DFT results

Within r2SCAN, the Ba-Rh-Cu compound BaRhCu2 (No. 160) is found to have an energy above hull of 0.0 meV/atom, a cohesive energy of 3.94 eV/atom, a states at Fermi level of 0.45 per eV per atom, an unenhanced Sommerfeld coefficient of 4.20 mJ/(mol K²) and a density of 7.00 g/cm³.

Within PBEsol+DMFT, the Co-Pd compound Co3Pd (No. 194) is found to have an electronic heat capacity coefficient γ of 110.84 mJ/(mol K²).